First-principles data

Calculations on interstitial Ti in amorphous SiO2 (mean over sites) with HSE06 (remark: this method missed its lab check; a learned potential made the glass; HSE06 spreads holes too much in silica) yield a vertical trap level above the valence band edge for q = +2 → +1 of 5.38 eV, an E_C − E_t, vertical transition +2 → +1 of 2.11 eV, a vertical trap level above the valence band edge for q = +1 → +2 of 2.90 eV, an E_C − E_t, vertical transition +1 → +2 of 4.59 eV, a vertical trap level above the valence band edge for q = 0 → +1 of 3.30 eV and an E_C − E_t, vertical transition 0 → +1 of 4.19 eV.
With HSE06, we obtain for Cuᵢ in amorphous LaAlO₃ (mean across sites) (remark: this method missed its lab check; a learned potential made the glass) a vertical trap level above the valence band edge for q = 0 → +1 of 2.38 eV, an E_C − E_t, vertical transition 0 → +1 of 2.89 eV, a vertical trap level above the valence band edge for q = 0 → -1 of 5.03 eV, an E_C − E_t, vertical transition 0 → -1 of 0.25 eV, a vertical trap level above the valence band edge for q = -1 → 0 of 2.04 eV and an E_C − E_t, vertical transition -1 → 0 of 3.23 eV.
Calculations on interstitial B in amorphous AlN (mean over sites) with HSE06 (remark: this method missed its lab check in oxides; a learned potential made the glass; often inside a band) yield a vertical trap level above the valence band edge for q = +1 → +2 of 0.01 eV and an E_C − E_t, vertical transition +1 → +2 of 3.51 eV.
Calculations on Mg_Hf in amorphous Al₂HfO₅ (mean across sites) with HSE06 (remark: this method missed its lab check; a learned potential made the glass) yield a vertical trap level above the valence band edge for q = -1 → -2 of 3.56 eV and an E_C − E_t, vertical transition -1 → -2 of 2.21 eV.